Computed values

According to r2SCAN+rVV10, C6H7NO3 [P21/m] has a convex hull distance ΔE_hull of 318 meV atom⁻¹, a cohesive energy of 4.77 eV per atom and a theoretical density of 1.55 g/cm^3.
At the r2SCAN+U level, NaFeV2O7 [C2] shows a convex hull distance ΔE_hull of 1 meV atom⁻¹ and a theoretical density of 3.47 g/cm^3.
According to r2SCAN+U+rVV10, MnSb2F12 [P-1] has a convex hull distance ΔE_hull of 0.0 meV atom⁻¹, a theoretical density of 4.38 g/cm^3 and a SOC-corrected formation energy of -2.586 eV per atom.
At the r2SCAN+rVV10 level, C17H13FN2OS [P-1] shows a convex hull distance ΔE_hull of 225 meV atom⁻¹, a cohesive energy of 5.20 eV per atom and a theoretical density of 1.54 g/cm^3.
At the DFT (r2SCAN) level, SrAgGe2O6 [C2/c] shows a convex hull distance ΔE_hull of 94 meV atom⁻¹, a cohesive energy of 4.69 eV per atom and a theoretical density of 4.75 g/cm^3.
According to DFT (r2SCAN), Ta2Te4O13 [P-1] has a convex hull distance ΔE_hull of 0.0 meV atom⁻¹, a cohesive energy of 5.08 eV per atom, a theoretical density of 6.48 g/cm^3 and a SOC-corrected formation energy of -1.810 eV per atom.
According to r2SCAN+U, barium chromium plutonium oxide (Ba3Cr2PuO9) [P-3m1] has a convex hull distance ΔE_hull of 62 meV atom⁻¹ and a theoretical density of 7.39 g/cm^3.
According to r2SCAN+rVV10, calcium tin chloride (CaSnCl4) [C2/m] has a convex hull distance ΔE_hull of 62 meV atom⁻¹, a cohesive energy of 3.77 eV per atom, a theoretical density of 2.91 g/cm^3 and a SOC-corrected formation energy of -1.945 eV per atom.
According to r2SCAN+rVV10, sodium thallium bromide (NaTl5Br6) [C2/m] has a convex hull distance ΔE_hull of 35 meV atom⁻¹, a cohesive energy of 2.88 eV per atom, a theoretical density of 6.20 g/cm^3 and a SOC-corrected formation energy of -0.990 eV per atom.
According to r2SCAN+U, Li2CrV(PO4)2(OH)2 [P-1] has a convex hull distance ΔE_hull of 2 meV atom⁻¹ and a theoretical density of 3.27 g/cm^3.
According to r2SCAN+rVV10, C32H20CrF10O4P2 [P-1] has a convex hull distance ΔE_hull of 366 meV atom⁻¹, a cohesive energy of 5.13 eV per atom and a theoretical density of 1.70 g/cm^3.
At the r2SCAN+rVV10 level, cesium rubidium sodium iodide (CsRbNa2I4) [P2/m] shows a convex hull distance ΔE_hull of 39 meV atom⁻¹, a cohesive energy of 2.79 eV per atom, a theoretical density of 3.84 g/cm^3 and a SOC-corrected formation energy of -1.561 eV per atom.